| Compound | Symmetry | Method | Result |
|---|---|---|---|
| TaNbP2 | P1 | DFT (PBE) | unit cell volume 191.4 Å³; number of atoms in the cell 12 |
| ZnHgBi2As2 | Pm | HSE06 hybrid DFT | unit cell volume 151.8 Å³; number of atoms in the cell 6; volume per atom 25.30 Å³ |
| HfV6Mn2 | C2/m | PET-OMat-S (machine-learned potential) | unit cell volume 245.3 Å³; number of atoms in the cell 18 |
| La2Lu4IrTe2 | Amm2 | HSE06 hybrid DFT | unit cell volume (18 atoms) 505.8 Å³ |